First-principles data

r²SCAN predicts that SrNiRuGa2 [I-4m2] has an E_above_hull of 16 meV/atom, a cohesive energy per atom of 4.08 eV atom⁻¹, a Fermi-level density of states of 0.29 per eV per atom, a bare Sommerfeld coefficient of 3.45 mJ/(mol K²) and a ρ_calc of 6.84 g cm⁻³.

PBEsol+DMFT predicts that Ni3HgAlGa [Pmmm] has an electronic heat capacity coefficient of 7.818 mJ/(mol K²).

PET-MAD, harmonic, at constant volume, on a structure that the potential relaxed and DFT didn't gives Zn3HfPN5 [Cm] a harmonic phonon heat capacity at 298 K calculated with a machine-learned potential of 177 J/(mol K).

r²SCAN predicts that Cu2AgSbSe4 [I-42m, No. 121] has an entropy of lattice vibrations at 50 K of 62.4 J/(mol K), an entropy of lattice vibrations at 100 K of 144.8 J/(mol K), an entropy of lattice vibrations at 200 K of 262.4 J/(mol K), an entropy of lattice vibrations at 298 K of 337.6 J/(mol K), an entropy of lattice vibrations at 600 K of 474.4 J/(mol K) and an entropy of lattice vibrations at 1000 K of 575.2 J/(mol K).

PET-MAD, harmonic, at constant volume, on a structure that the potential relaxed and DFT didn't predicts that WInO3 [P-1, No. 2] has a harmonic phonon heat capacity at 298 K calculated with a machine-learned potential of 98.0 J/(mol K).

r²SCAN predicts that CaMg4Cu2 [P42/mnm] has an E_above_hull of 58 meV/atom, a cohesive energy per atom of 2.45 eV atom⁻¹, a Fermi-level density of states of 0.39 per eV per atom, a bare Sommerfeld coefficient of 6.44 mJ/(mol K²) and a ρ_calc of 3.00 g cm⁻³.

r²SCAN predicts that Sr2Au3Al4Sn [P-4m2] has an E_above_hull of 42 meV/atom, a cohesive energy per atom of 3.77 eV atom⁻¹, a Fermi-level density of states of 0.38 per eV per atom, a bare Sommerfeld coefficient of 8.9 mJ/(mol K²), a ρ_calc of 7.52 g cm⁻³ and a ΔE_f with SOC of -0.641 eV atom⁻¹.

r²SCAN gives ordered LaIn0.5Al0.5 [Imm2, No. 44] an E_above_hull of 32 meV/atom, a cohesive energy per atom of 3.99 eV atom⁻¹, a Fermi-level density of states of 0.42 per eV per atom, a bare Sommerfeld coefficient of 1.98 mJ/(mol K²) and a ρ_calc of 6.07 g cm⁻³.

r²SCAN gives Ru4Nb3Ge [R-3m, No. 166] an E_above_hull of 59 meV/atom, a cohesive energy per atom of 6.36 eV atom⁻¹, a Fermi-level density of states of 0.71 per eV per atom, a bare Sommerfeld coefficient of 13.44 mJ/(mol K²) and a ρ_calc of 10.33 g cm⁻³.

PET-OMAD-S (machine-learned potential) gives Pt2AgGa [P4/mmm] a min. optical phonon freq. at Γ (imag. as negative) of 70.10 cm⁻¹, an orientation-averaged linear thermal expansion coefficient α_L(300 K) of 11.41 ×10⁻⁶ K⁻¹, a Gruneisen gamma at room temperature of 2.298, a C_p(300 K) of 98.48 J/(mol K) and an entropy at 298.15 K of 157.32 J/(mol K).

r²SCAN gives PdTcZr2 [Fm-3m, No. 225] an E_above_hull of 65 meV/atom, a cohesive energy per atom of 5.99 eV atom⁻¹, a Fermi-level density of states of 0.74 per eV per atom, a bare Sommerfeld coefficient of 6.96 mJ/(mol K²) and a ρ_calc of 8.90 g cm⁻³.

PBEsol gives GaB2N2P [I-4m2, No. 119] a min. optical phonon freq. at Γ (imag. as negative) of 220.5 cm⁻¹, an orientation-averaged linear thermal expansion coefficient α_L(300 K) of 4.540 ×10⁻⁶ K⁻¹, a linear thermal expansion coefficient perpendicular to the c axis at room temperature of 5.755 ×10⁻⁶ K⁻¹, a linear expansion coefficient α_∥c at room temperature of 2.112 ×10⁻⁶ K⁻¹, a Gruneisen gamma at room temperature of 1.106 and a C_p(300 K) of 90.90 J/(mol K).

r²SCAN predicts that Cu2SnF8 [C2/m] has an isochoric heat capacity C_V at T = 50 K of 52 J/(mol K), an isochoric heat capacity C_V at T = 100 K of 120 J/(mol K), an isochoric heat capacity C_V at T = 200 K of 197 J/(mol K), an isochoric heat capacity C_V at T = 298 K of 231 J/(mol K), an isochoric heat capacity C_V at T = 600 K of 262 J/(mol K) and an isochoric heat capacity C_V at T = 1000 K of 270 J/(mol K).

r²SCAN predicts that BaIr2In9 [P6/mmm] has an entropy of lattice vibrations at 50 K of 107 J/(mol K), an entropy of lattice vibrations at 100 K of 250 J/(mol K), an entropy of lattice vibrations at 200 K of 434 J/(mol K), an entropy of lattice vibrations at 298 K of 550 J/(mol K), an entropy of lattice vibrations at 600 K of 756 J/(mol K) and an entropy of lattice vibrations at 1000 K of 908 J/(mol K).

PBEsol+DMFT predicts that V6NO [R-3, No. 148] (on the lattice of Ti6NO) has an electronic heat capacity coefficient of 43.280 mJ/(mol K²).

r²SCAN predicts that In2Ni4Mg3 [P-3m1, No. 164] has an E_above_hull of 52 meV/atom, a cohesive energy per atom of 3.32 eV atom⁻¹, a Fermi-level density of states of 0.53 per eV per atom, a bare Sommerfeld coefficient of 11.25 mJ/(mol K²) and a ρ_calc of 6.66 g cm⁻³.

PBEsol+DMFT gives Ga3RuCaLi [R3m, No. 160] an electronic heat capacity coefficient of 12.378 mJ/(mol K²).

r²SCAN gives Sn2Mg2Ba [I4/mmm, No. 139] an E_above_hull of 0.0 meV/atom, a cohesive energy per atom of 2.97 eV atom⁻¹, a Fermi-level density of states of 0.21 per eV per atom, a bare Sommerfeld coefficient of 2.50 mJ/(mol K²), a ρ_calc of 4.76 g cm⁻³ and a ΔE_f with SOC of -0.582 eV atom⁻¹.

r²SCAN gives ordered CaSe0.25S0.75 [P2/c, No. 13] an entropy of lattice vibrations at 50 K of 3.4 J/(mol K), an entropy of lattice vibrations at 100 K of 16.2 J/(mol K), an entropy of lattice vibrations at 200 K of 41.4 J/(mol K), an entropy of lattice vibrations at 298 K of 59.2 J/(mol K), an entropy of lattice vibrations at 600 K of 92.8 J/(mol K) and an entropy of lattice vibrations at 1000 K of 118.0 J/(mol K).

r²SCAN+rVV10 gives BiSn2In [I-42d, No. 122] an E_above_hull of 101 meV/atom, a cohesive energy per atom of 2.95 eV atom⁻¹, a Fermi-level density of states of 0.11 per eV per atom, a bare Sommerfeld coefficient of 1.00 mJ/(mol K²), a ρ_calc of 6.32 g cm⁻³ and a ΔE_f with SOC of 0.090 eV atom⁻¹.

r²SCAN gives MnGa2 [P4/mmm] an isochoric heat capacity C_V at T = 50 K of 19.8 J/(mol K), an isochoric heat capacity C_V at T = 100 K of 45.3 J/(mol K), an isochoric heat capacity C_V at T = 200 K of 64.5 J/(mol K), an isochoric heat capacity C_V at T = 298 K of 69.9 J/(mol K), an isochoric heat capacity C_V at T = 600 K of 73.5 J/(mol K) and an isochoric heat capacity C_V at T = 1000 K of 74.4 J/(mol K).

r²SCAN+rVV10 gives Bi6SnSe10 [R-3m] an isochoric heat capacity C_V at T = 50 K of 224 J/(mol K), an isochoric heat capacity C_V at T = 100 K of 350 J/(mol K), an isochoric heat capacity C_V at T = 200 K of 403 J/(mol K), an isochoric heat capacity C_V at T = 298 K of 415 J/(mol K), an isochoric heat capacity C_V at T = 600 K of 422 J/(mol K) and an isochoric heat capacity C_V at T = 1000 K of 423 J/(mol K).

r²SCAN predicts that AgCaSr [Pnma, No. 62] has an E_above_hull of 8 meV/atom, a cohesive energy per atom of 2.46 eV atom⁻¹, a Fermi-level density of states of 0.73 per eV per atom, a bare Sommerfeld coefficient of 5.16 mJ/(mol K²) and a ρ_calc of 3.84 g cm⁻³.

r²SCAN+rVV10 gives TiUCsSe5 [Pmma, No. 51] an E_above_hull of 1 meV/atom, a cohesive energy per atom of 4.56 eV atom⁻¹, a Fermi-level density of states of 0.36 per eV per atom, a bare Sommerfeld coefficient of 6.80 mJ/(mol K²), a ρ_calc of 6.16 g cm⁻³ and a ΔE_f with SOC of -1.418 eV atom⁻¹.